DFT results

Formula  Space group  Method  Result
SnGeO₃  R3̄, rhombohedral  r2SCAN+rVV10  volume of the conventional unit cell (hexagonal axes, 30 atoms) 438.0 Å³
Y₂Ir₃Cu  R3̄m, rhombohedral  r²SCAN  cell volume (hexagonal axes) 312.5 Å³; number of formula units Z 3
NbSeF  P6₃mc, hexagonal  r²SCAN  unit cell volume (Z = 2) 107.8 Å³
Na₂SnZrSe₂S₂  P2/m, monoclinic  LDA  volume of the conventional unit cell 177.9 Å³; number of formula units Z 1
ScBN2  R3  PBE+D3(BJ)  volume of the conventional unit cell (hexagonal axes, 36 atoms) 419.7 Å³; volume per atom 11.66 Å³
GeTi₂O₆  C2, monoclinic  PBEsol  unit-cell volume 307.9 Å³; number of atoms in the cell 18; volume per atom 17.11 Å³
CdSiBi₂  P4̄m2, tetragonal  PET-MAD-S 1.6 (machine-learned potential)  unit cell volume (4 atoms) 115.0 Å³
CdIn₂SiAs₂P₂  Fmm2, orthorhombic  r2SCAN+rVV10  unit cell volume (32 atoms) 783.8 Å³
Ta₃Mo₅  Amm2, orthorhombic  TM  unit cell volume 261.5 Å³; number of formula units Z 2
V₂FeIr  P3̄c1, trigonal  r²SCAN  unit-cell volume 317.3 Å³; number of atoms in the cell 24
AgScGeO₄  I4̄, tetragonal  PBEsol  unit cell volume 225.4 Å³; number of atoms in the cell 14
rock-salt RbBr  Fm-3m  r²SCAN  unit cell volume 332.3 Å³; number of atoms in the cell 8; volume per atom 41.54 Å³
Mg₂AgAlS₄  I4̄2m, tetragonal  LDA  unit cell volume 340.6 Å³; number of formula units Z 2
Na₂Co₅O₁₀  P1̄, triclinic  r2SCAN+U+rVV10  unit cell volume (Z = 1) 185.6 Å³
Ga₃AlSbAs₃  Amm2, orthorhombic  r²SCAN  unit cell volume 388.2 Å³; number of formula units Z 2
LaYPt2  Amm2  r2SCAN+D3(BJ)-ATM  cell volume (Z = 2) 187.4 Å³
BaMn₂PN  I4mm, tetragonal  r²SCAN  cell volume 178.3 Å³; number of formula units Z 2
RbBeSb  P-6m2  r²SCAN  cell volume (Z = 1) 89.76 Å³
V₂O₅  Fdd2, orthorhombic  r²SCAN  conventional cell volume 1119 Å³; number of formula units Z 8
Ba₂Sr₂Sn₃Si₅  Cm, monoclinic  r²SCAN  cell volume V 684.8 Å³; number of atoms in the cell 24
Ge₃HfO₈  Immm, orthorhombic  PET-MAD-S 1.6 (machine-learned potential)  unit cell volume 243.9 Å³; number of formula units Z 2; volume per atom 10.16 Å³
cubic CsCdCl3  Pm-3m  r²SCAN  unit cell volume (5 atoms) 145.5 Å³; volume per atom 29.11 Å³
hcp Ni  -  PET-OMat-S (machine-learned potential)  unit cell volume 21.63 Å³; number of atoms in the cell 2
RhIrO₄  Pmn2₁, orthorhombic  MACE-MPA-0 (machine-learned potential)  unit cell volume 132.2 Å³; number of atoms in the cell 12
Ag₂HgSnS₄  I4̄2m, tetragonal  MACE-MPA-0 (machine-learned potential)  unit cell volume 408.0 Å³; number of atoms in the cell 16; volume per atom 25.50 Å³
La₂CoGa₁₀  I4/mmm, tetragonal  SOGGA  conventional cell volume 473.0 Å³; number of formula units Z 2; volume per atom 18.19 Å³
Mg₆Zn₃Cd  Cm, monoclinic  PET-MAD-S 1.6 (machine-learned potential)  unit cell volume 398.1 Å³; number of atoms in the cell 20
Sc₅Hf₃As₈  R3̄m, rhombohedral  r²SCAN  unit cell volume (hexagonal axes, 48 atoms) 965.0 Å³; volume per atom 20.10 Å³
U₂NiP  Pnma, orthorhombic  r²SCAN  volume of the conventional unit cell (16 atoms) 311.7 Å³; volume per atom 19.48 Å³
Sr₄Mg₄Si₃Ge  Pm, monoclinic  HSE06  unit-cell volume 305.2 Å³; number of atoms in the cell 12
MgZn₆O₇  Imm2, orthorhombic  MACE-MPA-0 (machine-learned potential)  unit-cell volume 346.8 Å³; number of atoms in the cell 28; volume per atom 12.39 Å³
YScAl3N5  Cm  PBEsol  conventional cell volume 204.4 Å³; number of formula units Z 2